{"formula": "rhombohedral Bi2SeS2", "sg": "R-3m, rhombohedral", "xc": "r2SCAN + SOC", "SOC-induced valence-band spin splitting [meV]": 0.00, "valence-band linear Rashba/Dresselhaus spin-splitting coefficient [eV Å]": 0.00, "spin splitting Δ_CB [meV]": 0.00, "linear spin-splitting coefficient of the conduction band [eV Å]": 0.00}
{"formula": "orthorhombic Mn2HfV2O6", "sg": "Pnma, orthorhombic", "xc": "r2SCAN+U", "shear modulus [GPa]": 70, "E [GPa]": 183}